DFT results

SrPb5Te6 (C2/m), at 1.5 GPa by r²SCAN → lowest optical phonon frequency at Γ (imaginary shown as negative) 36.46 cm-1, average electronic part of the relative permittivity 17.22, n_∞ (orientational average) 4.149
Ba2Rh (No. 164) by PET-OMAD-S (machine-learned potential) → lowest optical phonon frequency at Γ (imaginary shown as negative) 55.98 cm-1
TiNbGe2As2 (No. 99) by SevenNet-0 (machine-learned potential) → lowest optical phonon frequency at Γ (imaginary shown as negative) 77.67 cm-1
InAsS (No. 11), +2.4% uniaxial strain parallel to [100] by GGA-PBEsol (remark: doubtful: differences from other cells or methods may come from unequal k-meshes, smearings or other settings) → lowest optical phonon frequency at Γ (imaginary shown as negative) 27.75 cm-1